Calculated properties

Sc2InGaN4 (R3m), +1.6% uniaxial strain along [0001] by DFT (r2SCAN) -> volume per atom 11.4 Å^3/atom
rhombohedral LaScSbTe (R3m) by hybrid DFT (HSE06) -> volume per atom 29.5 Å^3/atom
rhombohedral NaScS2 (R3m) by DFT (r2SCAN) -> volume per atom 20.4 Å^3/atom
monoclinic Y4COS2 (P2/m) by DFT (r2SCAN) -> volume per atom 18.1 Å^3/atom